1. FeScTaO$_{5}$ in Pbca, no. 61: r2SCAN+U largest atomic magnetic moment 3.40 μ_B, spontaneous magnetization 0.00 T, ferromagnetic stabilization energy relative to the lowest competing magnetic order -11 meV per magnetic atom
2. Nb2AsP in Cm: DFT-r2SCAN formation energy from the elements -0.9 eV per atom
3. Cu$_{2}$ZnGeSe$_{2}$S$_{2}$ in Pmn2$_{1}$, no. 31, valence-band holes: r2SCAN+SOC (remark: The undoped crystal's own electrons and holes change the coefficient by 10 μV/K or more up to 10¹⁸ per cm³ at 600 K and up to 10¹⁹ at 900 K, and the second set's often at heavier doping and lower temperature too. Those values, of which some even have their sign reversed, hang on the gap, and on giving electrons and holes the same relaxation time. r2SCAN usually makes a gap too narrow. HSE06 gives these bands a gap of 1.45 eV) Seebeck coefficient at 300 K and a carrier concentration of 1e+18 cm⁻³ 468 μV/K, Seebeck coefficient at 300 K and a carrier concentration of 1e+19 cm⁻³ 275 μV/K, Seebeck coefficient at 300 K and a carrier concentration of 1e+20 cm⁻³ 114 μV/K, Seebeck coefficient at 300 K and a carrier concentration of 1e+21 cm⁻³ 55 μV/K
4. ZrNi$_{2}$Zn in P6$_{3}$/mmc, no. 194: DFT-r2SCAN shear modulus 56.7 GPa, E-modulus 152 GPa, Poisson ratio 0.34, density ρ 7.98 g/cm3, bulk modulus 158 GPa, universal anisotropy index (5G_V/G$_{R}$ + K$_{V}$/K$_{R}$ − 6) 0.05
5. ScInS3 in Cmc21: r2SCAN+rVV10 m$_{e}$* 1.20 mₑ
6. barium tetraborate in Pmn2$_{1}$, no. 31: DFT-r2SCAN effective mass of holes in the c direction 2.6 mₑ, a-axis hole effective mass 5.7 mₑ, hole effective mass along [010] 31 mₑ
7. Th2Zn17-type Sm2Fe15Al2 in R-3m: DFT-r2SCAN density ρ 7.33 g/cm3, energy relative to the most stable decomposition products 82 meV per atom, DOS at E$_{F}$ 0.68 per eV per atom
8. Ni4Sn3Sb in Pmm2, (011) surface, ending in Sn over 2 Ni and Sb: DFT-r2SCAN WF 4.5 eV
9. wurtzite cadmium sulfide: DFT-HSE06 calculated smallest direct gap 2.23 eV [expt.: band gap = 2.4 eV (295 K)]
10. CrP$_{4}$O$_{12}$ in P-1, no. 2: r2SCAN+U shifted to the HSE06 gap static refractive index n(0) 1.81, high-frequency dielectric constant 3.28, Δn(λ → ∞) 0.454, birefringence (λ = 589 nm) 0.316, direct absorption onset at α = 1 μm⁻¹ 1.48 eV, calculated blueshift of the absorption onset from the bandgap 0.07 eV
11. Sc$_{7}$Te in Cmcm, no. 63: DFT-r2SCAN formation energy from the elements -0.3 eV per atom
12. YSc$_{3}$ in Imm2, no. 44: DFT-r2SCAN shear modulus 32.8 GPa, E-modulus 81.1 GPa, Poisson ratio 0.24, density ρ 3.43 g/cm3, bulk modulus 51.1 GPa, universal anisotropy index (5G_V/G$_{R}$ + K$_{V}$/K$_{R}$ − 6) 0.13
13. P-62m TaN(10-11) on R-3m RbSmO2(10-14): r2SCAN+rVV10 with HSE06 band edges (remark: this method failed a lab check: a barrier's change between two metals on one substrate; 4f levels left out) Schottky barrier Φ$_{n}$ 0.66 eV, Schottky barrier Φ$_{p}$ 4.22 eV
14. PtF3 in R-3: DFT-r2SCAN net magnetic moment μ 0.2 μB per atom [expt.: saturation moment per atom = 0.2 μB (LiSbF6 type, 4.2 K, magnetization vs 1/H)]
15. CaYPt$_{2}$ in Amm2, no. 38: DFT-r2SCAN ratio of absorption cross-section to particle volume for a small sphere suspended in water at wavelengths of 400 to 700 nm 14 μm²/μm³, ratio of absorption cross-section to particle volume for a small sphere suspended in water at wavelengths of 700 to 1350 nm 6.9 μm²/μm³
16. Li$_{2}$MnBr$_{6}$ in P-31m, no. 162: r2SCAN+U+rVV10 Curie point T$_{c}$ 35 K, magnetic transition temperature (MFA) 46 K, Weiss temperature 46 K, magnon bandwidth W 12 meV, quadratic spin-wave dispersion coefficient 56 meV Å², exchange stiffness 0.30 pJ/m
17. Zr$_{2}$TiSe$_{6}$ in P-31m, no. 162, nanosheet, 2L: HSE06+D3 surface ionisation energy 5.9 eV
18. Ca2Ni2In in C2/c: DFT-r2SCAN formation energy from the elements -0.3 eV per atom
19. C$_{12}$H$_{8}$Cl$_{2}$O$_{9}$Pb$_{2}$S$_{2}$ in P-1, no. 2: DFT-HSE06 calculated bandgap energy 4.0 eV
20. Zr2CdIn3 in Cmmm: r2SCAN+rVV10 with HSE06's edges r2SCAN+rVV10 n-type SBH with GaN(10−10) using band edges from HSE06 1.16 eV, p-type Schottky barrier height on GaN(10−10) (r2SCAN+rVV10 with HSE06 band edges) 2.09 eV
21. FeP3O11 in C2/c, at 600 K: r2SCAN+U phonon frequency below which 50% of the heat is carried 54 cm-1, phonon frequency below which 90% of the heat is carried 217 cm-1
22. WSSe monolayer (S side down)/In (001) interface: r2SCAN+rVV10 work of separation without relaxation 0.390 J m⁻², interfacial separation d$_{int}$ 3.202 angstrom, WF of the contact 4.068 eV, vacuum level (VL) shift due to the added sheet -0.341 eV
23. ordered ZnI$_{1.5}$Br$_{0.5}$ in Pmm2, no. 25: r2SCAN+rVV10 shifted to the HSE06 gap a-axis refractive index at 589 nm 2.11, refractive index n along [010] at λ = 589 nm 2.16, c-axis refractive index at 589 nm 2.14
24. BiScO3 in R3c: DFT-r2SCAN lattice thermal conductivity along the most conductive direction at 300 K (BTE, r2SCAN) 3.48 W m⁻¹ K⁻¹
25. Hf$_{2}$Mn$_{2}$Al$_{3}$ in P6/mmm, no. 191: DFT-HSE06 (remark: not the ground state) mean density of states in a window of roughly ±0.4 eV centred on E$_{F}$ 0.495 states/eV per atom, spin polarization near E$_{F}$ 26.23 %, ω$_{max}$(Γ) of the simulation cell 469.9 cm-1, largest local magnetic moment (spin contribution) 4.176 μ_B
26. P63/mmc PtSn(10-10) on P-6m2 MoP(10-11): r2SCAN+rVV10 work of separation 2.20 J m⁻², shortest nearest-neighbor distance across the interface 2.56 angstrom, contact potential across the interface 0.08 eV
27. Li$_{2}$CuF$_{6}$ in P4$_{2}$/mnm, no. 136: DFT-r2SCAN shear modulus 19 GPa, E-modulus 50 GPa
28. ZrNiP$_{2}$ in P4/nmm, no. 129: DFT-r2SCAN T$_{c}$ using a Morel–Anderson pseudopotential μ* of 0.10 0.23 K, T$_{c}$ using a Morel–Anderson pseudopotential μ* of 0.16 0.00 K
29. NbNi3 on H-terminated diamond(110): DFT-r2SCAN energy per unit interface area 1.66 J m⁻²
30. Cd$_{2}$InBi$_{5}$ in Cm, no. 8: r2SCAN+rVV10 volume per atom 30 A^3/atom
31. Sn$_{3}$WO$_{6}$ in C2/c, no. 15: r2SCAN and r2SCAN+rVV10 high-frequency dielectric constant 5.68, ionic permittivity 22.3, RI 2.38, birefringence δ 0.147, reflectivity below the band gap 0.167, electronic contribution to the polarizability 23.6 Å³ per formula unit
32. C2H14N2O16P4Sc2 in P2/c: r2SCAN+rVV10 nearest-neighbour H–O distance 0.98 angstrom, nearest-neighbour N–H distance 1.03 angstrom, nearest-neighbour H–C distance 1.09 angstrom, nearest-neighbour P–O distance 1.51 angstrom, nearest-neighbour Sc–O distance 2.06 angstrom